[r2SCAN with HSE06 band edges] AgHg2GaS4 [I-42m], Si_Ga, in the growth that favours it most: formation energy with Fermi level at valence band top (charge +1) = -0.96 eV, formation energy with Fermi level at valence band top (charge 0) = 0.22 eV
[r2SCAN with HSE06 band edges] LuBi(BO3)2 [R-3], Vac_B, in the growth that favours it most: formation energy with Fermi level at valence band top (charge -3) = 9.34 eV
[r2SCAN+rVV10 with HSE06 band edges] Bi2TeS2 [R3m], Fe on Bi's site, site 3a at 0 0 0, in the growth that favours it most: formation energy with Fermi level at valence band top (charge +3) = 0.42 eV, formation energy with Fermi level at valence band top (charge +2) = 0.62 eV, formation energy with Fermi level at valence band top (charge +1) = 0.85 eV, formation energy with Fermi level at valence band top (charge 0) = 1.11 eV, formation energy with Fermi level at valence band top (charge -1) = 1.99 eV
[r2SCAN+rVV10 with HSE06 band edges] ordered Cd0.25Zn0.75Se [Amm2], Li_Zn, site 2a at 0 0 0.5, in the growth that favours it most: formation energy with Fermi level at valence band top (charge +1) = 1.58 eV, formation energy with Fermi level at valence band top (charge 0) = 0.88 eV, formation energy with Fermi level at valence band top (charge -1) = 0.94 eV
[r2SCAN with HSE06 band edges] BaAl(BO3)F2 (BABF) [P-62c], Vac_Al, in the growth that favours it most: formation energy with Fermi level at valence band top (charge +3) = 4.20 eV, formation energy with Fermi level at valence band top (charge +2) = 4.17 eV, formation energy with Fermi level at valence band top (charge +1) = 5.12 eV, formation energy with Fermi level at valence band top (charge -1) = 8.29 eV, formation energy with Fermi level at valence band top (charge -2) = 10.88 eV
[r2SCAN with HSE06 band edges] Sb2(SO4)3 [P21/c], C on O's site, site 4e at 0.16 0.56 0.4, in the growth that favours it most (remark: further charges may be stable): formation energy with Fermi level at valence band top (charge +1) = 1.72 eV, formation energy with Fermi level at valence band top (charge 0) = 4.23 eV, formation energy with Fermi level at valence band top (charge -1) = 7.47 eV, formation energy with Fermi level at valence band top (charge -2) = 10.07 eV
[r2SCAN with HSE06 band edges] ordered Mg0.5Zn0.5O [Pmc21], Al_Zn, in the growth that favours it most (remark: further charges may be stable): formation energy with Fermi level at valence band top (charge +1) = -2.85 eV, formation energy with Fermi level at valence band top (charge 0) = 0.92 eV
[r2SCAN with HSE06 band edges] Bi2WO6 [Pca21], F on O's site, site 4a at 0.07 0.14 0.61, in the growth that favours it most: formation energy with Fermi level at valence band top (charge +1) = -2.53 eV
[r2SCAN with HSE06 band edges] ordered MgSiAs1.5P0.5 [C2], Vac_As, site 2a at 0 0.7 0, in the growth that favours it most: formation energy with Fermi level at valence band top (charge +3) = 1.76 eV, formation energy with Fermi level at valence band top (charge +2) = 1.93 eV, formation energy with Fermi level at valence band top (charge +1) = 2.14 eV, formation energy with Fermi level at valence band top (charge 0) = 2.85 eV, formation energy with Fermi level at valence band top (charge -1) = 3.84 eV
[r2SCAN with HSE06 band edges] CoBO3 [R-3c], Be_B, in equilibrium with the phases into which the crystal would decompose: formation energy with Fermi level at valence band top (charge -1) = 3.61 eV
[r2SCAN with HSE06 band edges] La3AgSiSe7 [P63], N_Se, site 6c at 0.11 0.59 0.72, in the growth that favours it most (remark: further charges may be stable): formation energy with Fermi level at valence band top (charge +3) = 2.95 eV, formation energy with Fermi level at valence band top (charge +2) = 3.09 eV, formation energy with Fermi level at valence band top (charge +1) = 2.80 eV, formation energy with Fermi level at valence band top (charge -1) = 3.48 eV
[r2SCAN with HSE06 band edges] hexagonal molybdenum disilicide, Ga_Si, in the growth that favours it most (remark: Its formation energy is below zero at every Fermi level, so either the crystal takes up this defect in bulk, or a competing phase that would limit it isn't listed): formation energy with Fermi level at valence band top (charge 0) = -0.20 eV, formation energy with Fermi level at valence band top (charge -1) = -0.19 eV
[r2SCAN with HSE06 band edges] delta′-strontium metasilicate [P21/c], Vac_Si, site 4e at 0.16 0.09 0.41, in the growth that favours it most: formation energy with Fermi level at valence band top (charge +2) = 3.29 eV, formation energy with Fermi level at valence band top (charge +1) = 3.64 eV, formation energy with Fermi level at valence band top (charge 0) = 4.87 eV, formation energy with Fermi level at valence band top (charge -1) = 6.99 eV, formation energy with Fermi level at valence band top (charge -2) = 10.50 eV, formation energy with Fermi level at valence band top (charge -3) = 14.10 eV
[r2SCAN with HSE06 band edges] orthorhombic calcium zirconate, Ca_Zr, in the growth that favours it most (remark: further charges may be stable): formation energy with Fermi level at valence band top (charge 0) = 4.14 eV, formation energy with Fermi level at valence band top (charge -1) = 4.82 eV, formation energy with Fermi level at valence band top (charge -2) = 6.13 eV
[r2SCAN+rVV10 with HSE06 band edges] CsLiHgTe2 [I-4m2], F_Te, in the growth that favours it most (remark: further charges may be stable): formation energy with Fermi level at valence band top (charge +1) = 0.72 eV, formation energy with Fermi level at valence band top (charge -1) = 3.29 eV
[r2SCAN+rVV10 with HSE06 band edges] TlAgTe [Pnma], I_Te, in the growth that favours it most: formation energy with Fermi level at valence band top (charge +1) = 0.17 eV, formation energy with Fermi level at valence band top (charge 0) = 1.26 eV